Within r²SCAN with HSE06 band edges, Pm_{Ag} in AgZnAlF6 (P-31c) (remark: further charges may be stable; 4f levels left out) is found to have a (2+/+) double donor level above the valence band of 3.87 eV and a (2+/+) double donor level below the conduction band of 0.78 eV. Within r²SCAN with HSE06 band edges, Si_{N} in Ca5Si2N6 (C2/m) (4i Wyckoff site with reduced coordinates (0.39, 0, 0.58)) is found to have a (0/−) acceptor level above the valence band of 1.68 eV and a (0/−) acceptor level below the conduction band of 2.04 eV. Within PBE0, La on Zr's site next to interstitial H in ZrSiO4 (I41/amd) is found to have a (2+/0) transition level above the valence band of 0.55 eV and a (0/2−) transition level above the valence band of 5.37 eV. Within r²SCAN with HSE06 band edges, Mn on Mo's site in NdMoO4Br (P-1) (site 2i at 0.23 0.82 0.13) (remark: 4f levels left out) is found to have a (0/−) acceptor level above the valence band of 0.91 eV, a (0/−) acceptor level below the conduction band of 2.16 eV, a (−/2−) double acceptor level above the valence band of 2.74 eV and a (−/2−) double acceptor level below the conduction band of 0.33 eV. Within r²SCAN with HSE06 band edges, H_{i} in Cu3NbSe2S2 (Cmm2) is found to have a (+/0) donor level above the valence band of 1.25 eV, a (+/0) donor level below the conduction band of 1.07 eV, a (0/−) acceptor level above the valence band of 1.46 eV and a (0/−) acceptor level below the conduction band of 0.86 eV. Ba_{Sr} in strontium nitrate (Pa-3) was studied in DD-RSH-CAM, where its (0/−) acceptor level above the valence band equals 8.71 eV and its (0/−) acceptor level below the conduction band equals 0.56 eV. K on Zn's site in ZnInGaO4 (R3m) was studied in DD-RSH-CAM (remark: further charges may be stable), where its (0/−) acceptor level above the valence band equals 2.05 eV and its (0/−) acceptor level below the conduction band equals 2.42 eV. F_{Te} in SrCaTeSe (R3m) was studied in hybrid DFT (HSE06), where its (+/0) donor level above the valence band equals 2.31 eV and its (+/0) donor level below the conduction band equals 0.11 eV. Within DD-RSH-CAM, Ge_{B} in CaGe(BO3)2 (R-3) is found to have a (+/−) transition level above the valence band of 6.43 eV and a (+/−) transition level below the conduction band of 2.54 eV. Within DFT (r2SCAN), Nb on Hf's site next to interstitial N in monoclinic HfO2 (P21/c) (remark: Nb_Hf–N_i can rearrange into a lower defect) is found to have a (4+/3+) transition level above the valence band of 0.33 eV, a (3+/2+) triple donor level above the valence band of 0.81 eV and a (2+/0) transition level above the valence band of 1.42 eV. V_{Cu} in CaYCuTeSe2 (Cmcm) was studied in r²SCAN+rVV10 with HSE06 band edges, where its (0/−) acceptor level above the valence band equals 0.03 eV and its (0/−) acceptor level below the conduction band equals 1.44 eV. Within hybrid DFT (HSE06), F_{O} in barium yttrium oxide (Pnma) (Wyckoff position 4c at (0.38, 0.25, 0.52)) is found to have a (+/0) donor level above the valence band of 4.82 eV and a (+/0) donor level below the conduction band of 0.03 eV. Within DD-RSH-CAM, V_{Cl} in Ca3AsCl3 (Pm-3m) is found to have a (+/0) donor level above the valence band of 2.25 eV, a (+/0) donor level below the conduction band of 1.41 eV, a (0/−) acceptor level above the valence band of 3.36 eV and a (0/−) acceptor level below the conduction band of 0.31 eV. V_{Ag} in AgCuAl2Te4 (I-4) was studied in r²SCAN+rVV10 with HSE06 band edges, where its (0/−) acceptor level above the valence band equals 0.08 eV and its (0/−) acceptor level below the conduction band equals 2.04 eV. Within PBE0, La_{Zr} in HZO (Pc) (ordered arrangement of the alloy atoms) (remark: the host may rearrange around La_Zr(+1)) is found to have a (+/0) donor level above the valence band of 0.91 eV. Within r²SCAN+rVV10 with HSE06 band edges, H_{i} in CuAu-ordered InAlAs2 (P-4m2) is found to have a (+/−) transition level above the valence band of 0.80 eV and a (+/−) transition level below the conduction band of 0.73 eV. Within hybrid DFT (HSE06), H_{i} in Ca2Bi2Se5 (P-3m1) is found to have a (+/−) transition level above the valence band of 1.13 eV and a (+/−) transition level below the conduction band of 0.31 eV. Ru_{Y} in YAG (YAG) was studied in r²SCAN with HSE06 band edges, where its (3+/2+) triple donor level above the valence band equals 0.30 eV, its (3+/2+) triple donor level below the conduction band equals 5.96 eV, its (2+/+) double donor level above the valence band equals 1.38 eV, its (2+/+) double donor level below the conduction band equals 4.88 eV, its (+/0) donor level above the valence band equals 2.53 eV and its (+/0) donor level below the conduction band equals 3.72 eV. Si_{Ga} in CuGaOS (P21/c) was studied in hybrid DFT (HSE06), where its (+/0) donor level above the valence band equals 1.31 eV and its (+/0) donor level below the conduction band equals 0.03 eV. Within r²SCAN with HSE06 band edges, N_{O} in BiTa7O19 (P-6c2) (crystallographic site 12l, atomic coordinates 0.1, 0.38, 0.06) (remark: further charges may be stable) is found to have a (3+/2+) triple donor level above the valence band of 1.20 eV, a (3+/2+) triple donor level below the conduction band of 3.22 eV, a (2+/−) transition level above the valence band of 1.62 eV and a (2+/−) transition level below the conduction band of 2.79 eV. Ag_{Zn} in zinc oxide was studied in r²SCAN with HSE06 band edges (remark: further charges may be stable), where its (0/−) acceptor level above the valence band equals 1.44 eV and its (0/−) acceptor level below the conduction band equals 1.09 eV. Experiment gives ZnO (P63mc) a defect level above the valence band of 0.2 eV (for Ag, acceptor, photoluminescence) and a defect level below the conduction band of 0.23 eV (for Ag, acceptor, on Zn site). Within DFT (r2SCAN), C_{O}–Mg_{Zr} in monoclinic zirconia is found to have a (4+/2+) transition level above the valence band of 1.70 eV, a (2+/0) transition level above the valence band of 2.71 eV, a (0/2−) transition level above the valence band of 2.91 eV and a (2−/4−) transition level above the valence band of 2.99 eV. Within DD-RSH-CAM, P on N's site in beta-Si3N4 (P63/m) (site 6h at 0.33 0.3 0.25) is found to have a (4+/3+) transition level above the valence band of 0.15 eV, a (4+/3+) transition level below the conduction band of 6.76 eV, a (3+/2+) triple donor level above the valence band of 0.38 eV, a (3+/2+) triple donor level below the conduction band of 6.54 eV, a (2+/+) double donor level above the valence band of 0.42 eV and a (2+/+) double donor level below the conduction band of 6.50 eV. Mg on In's site in CdIn2GeAs4 (I-42m) was studied in hybrid DFT (HSE06), where its (0/−) acceptor level above the valence band equals 0.02 eV and its (0/−) acceptor level below the conduction band equals 0.45 eV. Within r²SCAN+rVV10 with HSE06 band edges, F on Se's site in HgZn3Se4 (Pmn21) (site 4b at 0.24 0.66 0.36) is found to have a (+/−) transition level above the valence band of 1.11 eV and a (+/−) transition level below the conduction band of 0.58 eV. Within r²SCAN with HSE06 band edges, Cr_{Na} in RbNa2BO3 (Pmmn) is found to have a (2+/+) double donor level above the valence band of 1.55 eV, a (2+/+) double donor level below the conduction band of 3.30 eV, a (+/0) donor level above the valence band of 3.84 eV and a (+/0) donor level below the conduction band of 1.01 eV. V_{N} in orthorhombic magnesium silicon nitride (Pna21) (Wyckoff position 4a (0.11, 0.16, 0.42)) was studied in hybrid DFT (HSE06), where its (3+/2+) triple donor level above the valence band equals 0.64 eV, its (3+/2+) triple donor level below the conduction band equals 4.89 eV, its (2+/+) double donor level above the valence band equals 0.82 eV, its (2+/+) double donor level below the conduction band equals 4.71 eV, its (+/0) donor level above the valence band equals 3.65 eV and its (+/0) donor level below the conduction band equals 1.88 eV. W_{Bi} in YBiO4 (P2/c) was studied in DD-RSH-CAM (remark: further charges may be stable), where its (+/0) donor level above the valence band equals 3.03 eV and its (+/0) donor level below the conduction band equals 0.01 eV. Within DD-RSH-CAM, O vacancy in C6H2PO2F5 (P21) (site 2a at 0.26 0.17 0.03) is found to have a (2+/+) double donor level above the valence band of 0.84 eV, a (2+/+) double donor level below the conduction band of 6.53 eV, a (+/0) donor level above the valence band of 1.79 eV and a (+/0) donor level below the conduction band of 5.58 eV. Within DFT (r2SCAN), C_{Si}–O_{i} in low quartz (silica) (remark: the host may rearrange around C_Si–O_i(+2)) is found to have a (2+/+) double donor level above the valence band of -0.23 eV. Within hybrid DFT (HSE06), V_{P} in BaP4Te2 (Pnma) (Wyckoff position 4c at (0.38, 0.25, 0.12)) (remark: further charges may be stable) is found to have a (+/−) transition level above the valence band of 1.09 eV and a (+/−) transition level below the conduction band of 0.62 eV. N on S's site in Cu2MgSnS4 (I-42m) was studied in DD-RSH-CAM, where its (0/−) acceptor level above the valence band equals 1.49 eV and its (0/−) acceptor level below the conduction band equals 0.59 eV.